monoclinic LaBi2Te2I5 in Pm / r2SCAN with spin-orbit coupling / electronic band gap Eg at the r²SCAN+SOC level 0.46 eV
trigonal MgZn(OH)4 in P-3m1 / r2SCAN with spin-orbit coupling / electronic band gap Eg at the r²SCAN+SOC level 3.80 eV